Ca4 N9 Ti5 in C2/m, double counting: following, bands: r2scan, kelvin: 600, wavelength: 5000; r2SCAN+DMFT at 600 K with no U on the anions, paramagnetic, from the conductivity under 0.5 eV; DMFT plasma energy from the partial conductivity sum rule with a cutoff of 0.5 eV 2.44 eV
N3 Sc1 Ti2 in P-3m1; r2SCAN+DMFT at 600 K with no U on the anions, paramagnetic, from the conductivity under 0.5 eV; DMFT plasma energy from the partial conductivity sum rule with a cutoff of 0.5 eV 5.81 eV